Formula, Space group, Theory, Result
cubic Tl2TiF6, "Fm-3m, #225", r2SCAN+rVV10, formation energy -2.99 eV per atom
Tl4Nb2S11, C2, r2SCAN+rVV10, magnetic moment 0.00 μB per atom